First-principles data

Calculations on LaMg6In6 [Immm] with r2SCAN meta-GGA yield a net magnetization of 0.00 Bohr magnetons per atom.
Calculations on V2Ru3In [P-3m1, no. 164] with r2SCAN meta-GGA yield a net magnetization of 0.17 Bohr magnetons per atom.
With r2SCAN meta-GGA, we obtain for NaNi3O6 [C2/m, no. 12] (remark: the magnetic order is undecided) a net magnetization of 0.00 Bohr magnetons per atom.
With r2SCAN+rVV10, we obtain for elpasolite Cs2NaSbCl6 a net magnetization of 0.00 Bohr magnetons per atom.